Computed values

DFT (r2SCAN) predicts that CaMg14MnO16 [Pmmm, orthorhombic] has a mean spins with what they induce (Mn) of 4.95 μB.

r²SCAN+U gives O4VW [Pna21, orthorhombic] a mean spins with what they induce (V) of 2 μB and a mean spins with what they induce (W) of 1 μB.

DFT (r2SCAN) predicts that double perovskite Ca2InO6Os has a mean spins with what they induce (Os) of 3 μB.

DFT (r2SCAN) predicts that FeInY [C2/m, monoclinic] has a mean spins with what they induce (Fe) of 2.04 μB.

DFT (r2SCAN) predicts that FeLuO3 [P63cm, hexagonal] has a mean spins with what they induce (Fe) of 4.73 μB.

DFT (r2SCAN) gives AgVZr2 [P4/mmm, tetragonal] a mean spins with what they induce (V) of 1.67 μB.

DFT (r2SCAN) gives AgCr2MgO8 [C2/m, monoclinic] a mean spins with what they induce (Ag) of 1 μB.

r²SCAN+rVV10 gives C20H16Br2CuN8S2 [P-1] a mean spins with what they induce (Cu) of 1 μB.

DFT (r2SCAN) predicts that GaIrMnNb [F-43m, cubic] has a mean spins with what they induce (Mn) of 3.35 μB.

r²SCAN+U gives Na3VF6 [P21/c] a mean spins with what they induce (V) of 2 μB.

r²SCAN+U gives CrMg2Nb2O8 [C2/c, monoclinic] a mean spins with what they induce (Cr) of 4 μB.

DFT (r2SCAN) predicts that Ba2O6PtZn [Fm-3m, cubic] has a mean spins with what they induce (Pt) of 1.99 μB.

r²SCAN+U predicts that O4VZr [I41md, tetragonal] has a mean spins with what they induce (V) of 1 μB.

DFT (r2SCAN) gives ErFeO3 [Pnma, orthorhombic] a mean spins with what they induce (Fe) of 4.73 μB.

r²SCAN+U+rVV10 gives Tl3In3CrBr8 [C2/m] a mean spins with what they induce (Cr) of 4 μB.

r²SCAN+U gives MnO5V2 [Cmcm, orthorhombic] a mean spins with what they induce (Mn) of 5 μB and a mean spins with what they induce (V) of 1 μB.

r²SCAN+U predicts that Na4EuSi2Po6 [C2] has a mean spins with what they induce (Eu) of 6.97 μB.

r²SCAN+U gives monoclinic FeO4P [P21/c, monoclinic] a mean spins with what they induce (Fe) of 5 μB.

DFT (r2SCAN) gives Pd5Pt [Cmmm, orthorhombic] a mean spins with what they induce (Pt) of 0.42 μB.

DFT (r2SCAN) gives CoLaSi [P4/nmm, tetragonal] (remark: With all its spins parallel, the crystal lies 3.3 meV per spin above this order in r2SCAN+rVV10, which is far less than in the model. So its spins don't follow the model, and none of these values can be relied on) a mean spins with what they induce (Co) of 0.49 μB.

DFT (r2SCAN) gives Cu2GaGdO7Sr2 [Ima2, orthorhombic] a mean spins with what they induce (Gd) of 6.98 μB and a mean spins with what they induce (Cu) of 0.63 μB.

DFT (r2SCAN) predicts that CaGeO6Pt [P-31c, trigonal] has a mean spins with what they induce (Pt) of 2 μB.

r²SCAN+U+rVV10 predicts that C4H6MnO5 [Pna21, orthorhombic] has a mean spins with what they induce (Mn) of 5 μB.

r²SCAN+U predicts that Li6CuB4O10 [P-1] has a mean spins with what they induce (Cu) of 1 μB.